Computed values

| crystal | space group | functional | reflectance (450 nm) [%] | reflectance (550 nm) [%] | reflectance (633 nm) [%] | reflectance (650 nm) [%] |
|---|---|---|---|---|---|---|
| Zn2Au3Ca2 | C2/m | r²SCAN | 65 | 68 | 71 | 71 |
| AgPtPdFe | P4mm | r²SCAN | 62 | 57 | 59 | 60 |
| Au2Ca | P6/mmm | r²SCAN | 44 | 56 | 50 | 49 |
| Ta2Ni3Pd4 | C2/m | r²SCAN | 57 | 56 | 55 | 55 |